Computed values

r2SCAN predicts that GaSbO4 (P2_1/c) (T = 600 K) has a median phonon MFP for thermal transport of 18 nm, a median phonon group velocity (heat-carrying modes) of 3.7 km/s and a median heat-carrier lifetime of 4.5 ps.
r2SCAN gives barium magnesium sulfide (BaMg2S3) (Immm) (T = 600 K) a median phonon MFP for thermal transport of 3.2 nm, a median phonon group velocity (heat-carrying modes) of 2.7 km/s and a median heat-carrier lifetime of 1.6 ps.
r2SCAN+rVV10 gives europium magnesium antimonide (EuMg2Sb2) (P-3m1) (T = 600 K) a median phonon MFP for thermal transport of 19 nm, a median phonon group velocity (heat-carrying modes) of 1.8 km/s and a median heat-carrier lifetime of 11 ps.
r2SCAN+rVV10 gives yttrium indium selenide (YInSe3) (P3m1) (T = 600 K) a median phonon MFP for thermal transport of 18 nm, a median phonon group velocity (heat-carrying modes) of 1.7 km/s and a median heat-carrier lifetime of 9.8 ps.